Q: What does r2SCAN give for HfPt6Ga [P4/mmm]?
A: The mean density of states in a window of roughly ±0.4 eV centred on E_F is 0.470 states/eV per atom.